Simulation summary

r2SCAN meta-GGA predicts that Eu2P3O10 [Cm] has a unit cell volume (30 atoms) of 378.3 Å³. PET-OMat-S (machine-learned potential) gives orthorhombic TiSi₄C₅ [Imm2] a unit cell volume (20 atoms) of 221.3 Å³ and a volume per atom of 11.07 Å³. optB88-vdW gives monoclinic Ge₂Sb₄Se₃Te₅ [Cm] a unit cell volume of 872.5 Å³ and a number of formula units Z of 2. PET-OMAD-S+D3(BJ) (machine-learned potential) predicts that β-Si₃N₄ [P6₃/m] has a unit cell volume of 144.9 Å³ and a number of formula units Z of 2.